First-principles data

- Nb2W5 [C2/m]: GGA-PBEsol unit cell volume 225.7 Å³, number of formula units Z 2
- AgCdAsS3 [Cc]: GGA-PBEsol unit cell volume 513.3 Å³, number of atoms in the cell 24, volume per atom 21.39 Å³
- sodium ferrite [Pna2_1]: revPBE unit cell volume 229.3 Å³, number of formula units Z 4, volume per atom 14.33 Å³
- In2MgTe3 [Cmcm]: r2SCAN+rVV10 unit cell volume 756.7 Å³, number of atoms in the cell 24, volume per atom 31.53 Å³